Computed values

* monoclinic C7Br5N (space group No. 7): rVV10 modulus of rigidity (Hill average) 4.60 GPa, aggregate Young's modulus Y (VRH) 12.40 GPa, Poisson's ratio (Voigt–Reuss–Hill average) 0.347
* rhombohedral Ba4IrSe6 (space group No. 167): MACE-MPA-0 (machine-learned potential) modulus of rigidity (Hill average) 11.92 GPa, aggregate Young's modulus Y (VRH) 31.15 GPa, elastic tensor component C11 45.29 GPa, elastic tensor component C12 18.29 GPa, elastic tensor component C13 14.73 GPa, elastic tensor component C33 56.59 GPa
* monoclinic YLuS2Te (space group No. 5): PET-OMat-S (machine-learned potential) modulus of rigidity (Hill average) 23.66 GPa, aggregate Young's modulus Y (VRH) 60.97 GPa, enthalpy of mixing ΔH_mix from the Immm end members Lu2S2Te and Y2S2Te 2.162 meV/atom, Poisson's ratio (Voigt–Reuss–Hill average) 0.288, longitudinal wave velocity of the polycrystalline aggregate 3.934 km/s, transverse sound velocity vt of the polycrystalline aggregate 2.146 km/s
* orthorhombic GeSeTe (space group No. 24): PET-MAD-S 1.6 (machine-learned potential) modulus of rigidity (Hill average) 11.54 GPa, aggregate Young's modulus Y (VRH) 28.66 GPa, Poisson's ratio (Voigt–Reuss–Hill average) 0.241, longitudinal wave velocity of the polycrystalline aggregate 2.632 km/s, transverse sound velocity vt of the polycrystalline aggregate 1.537 km/s, θD from elastic constants 160.5 K
* AuAl3In2Se8 (space group P-4): PET-OMat-S (machine-learned potential) modulus of rigidity (Hill average) 17.87 GPa, aggregate Young's modulus Y (VRH) 45.07 GPa, elastic tensor component C11 49.00 GPa, elastic tensor component C12 27.13 GPa, elastic tensor component C13 21.88 GPa, elastic tensor component C33 44.81 GPa
* tetragonal SrSiP2 (space group No. 122): PET-OMat-S (machine-learned potential) modulus of rigidity (Hill average) 24.25 GPa, aggregate Young's modulus Y (VRH) 62.95 GPa, elastic tensor component C11 129.9 GPa, elastic tensor component C12 49.89 GPa, elastic tensor component C13 33.48 GPa, elastic tensor component C33 46.40 GPa
* FeCo5Ge3 (space group P63/mcm): PET-OMat-S (machine-learned potential) modulus of rigidity (Hill average) 47.93 GPa, aggregate Young's modulus Y (VRH) 131.9 GPa, elastic tensor component C11 287.6 GPa, elastic tensor component C12 174.4 GPa, elastic tensor component C13 100.8 GPa, elastic tensor component C33 274.9 GPa
* Sn4Ge2STe5 (space group P3m1): MACE-MPA-0 (machine-learned potential) modulus of rigidity (Hill average) 7.55 GPa, aggregate Young's modulus Y (VRH) 20.37 GPa, elastic tensor component C11 56.17 GPa, elastic tensor component C12 20.67 GPa, elastic tensor component C13 17.03 GPa, elastic tensor component C33 18.36 GPa
* tetragonal YAlIn2N4 (space group No. 111): PET-OMat-S (machine-learned potential) modulus of rigidity (Hill average) 50.28 GPa, aggregate Young's modulus Y (VRH) 133.4 GPa, elastic tensor component C11 178.3 GPa, elastic tensor component C12 109.1 GPa, elastic tensor component C13 104.3 GPa, elastic tensor component C33 166.4 GPa
* tetragonal ordered Mg0.5Hg0.5SnP2 (space group No. 82): PET-OMAD-S (machine-learned potential) modulus of rigidity (Hill average) 28.94 GPa, aggregate Young's modulus Y (VRH) 74.96 GPa, elastic tensor component C11 84.96 GPa, elastic tensor component C12 48.76 GPa, elastic tensor component C13 48.71 GPa, elastic tensor component C33 87.19 GPa
* hexagonal Sc3Cu2Ag3 (space group No. 189): SevenNet-l3i5 (machine-learned potential) modulus of rigidity (Hill average) 25.45 GPa, aggregate Young's modulus Y (VRH) 69.04 GPa, elastic tensor component C11 120.2 GPa, elastic tensor component C12 69.67 GPa, elastic tensor component C13 61.54 GPa, elastic tensor component C33 99.52 GPa
* orthorhombic ordered Mg0.5Hg0.5Te (space group No. 31): PET-MAD-S 1.6 (machine-learned potential) modulus of rigidity (Hill average) 11.67 GPa, aggregate Young's modulus Y (VRH) 31.69 GPa, Poisson's ratio (Voigt–Reuss–Hill average) 0.358, longitudinal wave velocity of the polycrystalline aggregate 3.026 km/s, transverse sound velocity vt of the polycrystalline aggregate 1.423 km/s, θD from elastic constants 146.3 K
* orthorhombic CaScHf2N4 (space group No. 74): PET-MAD-S 1.6 (machine-learned potential) modulus of rigidity (Hill average) 159.3 GPa, aggregate Young's modulus Y (VRH) 377.8 GPa, Poisson's ratio (Voigt–Reuss–Hill average) 0.185, longitudinal wave velocity of the polycrystalline aggregate 6.963 km/s, transverse sound velocity vt of the polycrystalline aggregate 4.327 km/s, θD from elastic constants 617.8 K
* orthorhombic SrAg2GeS4 (space group No. 23): PET-OMat-S (machine-learned potential) modulus of rigidity (Hill average) 15.14 GPa, aggregate Young's modulus Y (VRH) 40.25 GPa, Poisson's ratio (Voigt–Reuss–Hill average) 0.329, longitudinal wave velocity of the polycrystalline aggregate 3.632 km/s, transverse sound velocity vt of the polycrystalline aggregate 1.833 km/s, θD from elastic constants 214.5 K
* rhombohedral FeNi2Ag (space group No. 166): PET-OMat-S (machine-learned potential) modulus of rigidity (Hill average) 49.56 GPa, aggregate Young's modulus Y (VRH) 133.6 GPa, elastic tensor component C11 229.8 GPa, elastic tensor component C12 117.2 GPa, elastic tensor component C13 93.16 GPa, elastic tensor component C33 248.8 GPa
* orthorhombic CuGe2P3 (space group No. 44): PET-MAD-S 1.6 (machine-learned potential) modulus of rigidity (Hill average) 39.65 GPa, aggregate Young's modulus Y (VRH) 101.4 GPa, Poisson's ratio (Voigt–Reuss–Hill average) 0.279, longitudinal wave velocity of the polycrystalline aggregate 5.461 km/s, transverse sound velocity vt of the polycrystalline aggregate 3.022 km/s, θD from elastic constants 374.1 K [lab value: CuGe2P3 (sphalerite, F-43m): Debye temperature = 710 K (calorimetric, high-temperature limit, approximate, from heat capacity at 180-550 K, heat flow calorimetry)]
* tetragonal ordered Cs1.5Rb0.5PdH4 (space group No. 81): PBEsol modulus of rigidity (Hill average) 5.31 GPa, aggregate Young's modulus Y (VRH) 14.03 GPa, ω_max(Γ) of the simulation cell 1868 cm^-1, enthalpy of mixing ΔH_mix from the P42/mnm end members Cs2PdH4 and Rb2PdH4 1.947 meV/atom, Poisson's ratio (Voigt–Reuss–Hill average) 0.321, longitudinal wave velocity of the polycrystalline aggregate 2.335 km/s
* hexagonal close-packed Al: EAM (force field) modulus of rigidity (Hill average) 24.47 GPa, aggregate Young's modulus Y (VRH) 66.71 GPa, elastic tensor component C11 129.2 GPa, elastic tensor component C12 70.36 GPa, elastic tensor component C13 53.00 GPa, elastic tensor component C33 123.6 GPa [lab value: Al (fcc, Fm-3m): shear modulus = 26.1 GPa (polycrystal), Young's modulus = 70 GPa]
* monoclinic Ga3AlPN2As (space group No. 6): PET-OMAD-S (machine-learned potential) modulus of rigidity (Hill average) 63.54 GPa, aggregate Young's modulus Y (VRH) 160.1 GPa, enthalpy of mixing ΔH_mix from the Pm end members Ga3AlP3As and Ga3AlN3As 16.48 meV/atom, Poisson's ratio (Voigt–Reuss–Hill average) 0.260, Vickers hardness (empirical model) 9.594 GPa, longitudinal wave velocity of the polycrystalline aggregate 6.306 km/s
* orthorhombic Cd3SSeTe (space group No. 44): PET-OMat-S (machine-learned potential) modulus of rigidity (Hill average) 15.18 GPa, aggregate Young's modulus Y (VRH) 40.78 GPa, Poisson's ratio (Voigt–Reuss–Hill average) 0.343, longitudinal wave velocity of the polycrystalline aggregate 3.491 km/s, transverse sound velocity vt of the polycrystalline aggregate 1.707 km/s, θD from elastic constants 182.6 K
* trigonal FeCo4Pd (space group No. 156): EAM (force field) modulus of rigidity (Hill average) 52.81 GPa, aggregate Young's modulus Y (VRH) 143.4 GPa, elastic tensor component C11 237.7 GPa, elastic tensor component C12 153.7 GPa, elastic tensor component C13 111.2 GPa, elastic tensor component C33 287.7 GPa
* IrCu (space group P4/nmm): PET-OMAD-S (machine-learned potential) modulus of rigidity (Hill average) 128.3 GPa, aggregate Young's modulus Y (VRH) 326.6 GPa, elastic tensor component C11 474.9 GPa, elastic tensor component C12 128.8 GPa, elastic tensor component C13 175.6 GPa, elastic tensor component C33 287.4 GPa
* CaAuAs (space group P63mc): r2SCAN (remark: doubtful) modulus of rigidity (Hill average) 32.26 GPa, aggregate Young's modulus Y (VRH) 83.75 GPa, elastic tensor component C11 158.4 GPa, elastic tensor component C12 89.19 GPa, elastic tensor component C13 25.78 GPa, elastic tensor component C33 83.98 GPa
* orthorhombic Al4N3P (space group No. 38): PET-OMat-S (machine-learned potential) modulus of rigidity (Hill average) 76.81 GPa, aggregate Young's modulus Y (VRH) 194.9 GPa, Poisson's ratio (Voigt–Reuss–Hill average) 0.269, Vickers hardness (empirical model) 11.60 GPa, longitudinal wave velocity of the polycrystalline aggregate 9.121 km/s, transverse sound velocity vt of the polycrystalline aggregate 5.130 km/s